crystal & space group & theory & result \\
\hline
ScIrZn$_{2}$ intermetallic & I4/mmm, tetragonal & PET-OMAD-S (machine-learned potential) & unit-cell volume (8 atoms) 118.7 Å³; volume per atom 14.83 Å³ \\
Zr2AsS2 & R-3m & r²SCAN & unit-cell volume (hexagonal axes, Z = 3) 339.1 Å³; volume per atom 22.61 Å³ \\
YCoGe2 & Cmcm & r²SCAN & unit-cell volume (16 atoms) 280.2 Å³; volume per atom 17.51 Å³ \\
niobium copper silicide Nb$_{2}$CuSi$_{2}$ & Immm, orthorhombic & r²SCAN & unit-cell volume 145.0 Å³; number of atoms in the cell 10 \\
Pt2Si & P-62m & SG4 & unit-cell volume (Z = 3) 128.7 Å³; volume per atom 14.30 Å³ \\
Laves phase CsBi$_{2}$ & - & r²SCAN & unit-cell volume 937.0 Å³; number of atoms in the cell 24; volume per atom 39.04 Å³ \\
gallium indium nitride Ga$_{4}$InN$_{5}$ & R$\bar{3}$m, rhombohedral & GGA-PBEsol & unit-cell volume (hexagonal axes) 300.5 Å³; number of formula units Z 3 \\
lanthanum scandium tin oxide La$_{2}$Sc$_{2}$Sn$_{2}$O & I4/mmm, tetragonal & r²SCAN & unit-cell volume 342.2 Å³; number of formula units Z 2 \\
Li4CuAlS4 & P21/m & GGA-PBE & unit-cell volume (20 atoms) 328.2 Å³; volume per atom 16.41 Å³ \\
CuAu-ordered InGaP2 & P-4m2 & GFN1-xTB (tight binding) & unit-cell volume 96.30 Å³; number of atoms in the cell 4 \\
Li$_{3}$TaSSe$_{3}$ & R3m, rhombohedral & GGA-PBEsol & unit-cell volume (hexagonal axes) 700.8 Å³; number of formula units Z 3; volume per atom 29.20 Å³ \\
strontium lanthanum tantalum oxide Sr$_{2}$LaTa$_{3}$O$_{11}$ & Imm2, orthorhombic & r²SCAN & unit-cell volume 476.0 Å³; number of atoms in the cell 34 \\